First-principles data

MgVF<sub>5</sub> (C2/c) / r2SCAN / unit cell volume (28 atoms): 331.6 Å³
TiRe (Pm-3m) / SevenNet-0 (machine-learned potential) / unit-cell volume (2 atoms): 30.35 Å³
CuFeF<sub>5</sub> (C2) / r2SCAN+U / unit cell volume (Z = 4): 331.0 Å³
Ba3CaMg4Bi8 (I4mm) / optPBE-vdW / unit cell volume: 1090 Å³ / number of atoms in the cell: 32 / volume per atom: 34.06 Å³